- Pd2Rh4Sc2B in I4/mmm, no. 139: r2SCAN unit cell volume (18 atoms) 257.6 Å³
- K2CaGe2Te2O12 in C2/m: HSE06+D3 unit cell volume (Z = 2) 498.6 Å³
- AlIn4PSb4 in Imm2, no. 44: MACE-MPA-0 (machine-learned potential) unit-cell volume 646.2 Å³, number of formula units Z 2
- SrCoNbO5 in C2/c: r2SCAN+U cell volume V (Z = 4) 435.2 Å³